formula  symmetry  system  theory  energy of formation [eV]
rhombohedral Ga₂Al₃N₅ (gallium aluminum nitride)  R3m  V(N)[0] (site 1 of 5), pure-element reservoirs, 40-atom supercell  MACE-MPA-0 (machine-learned potential)  3.59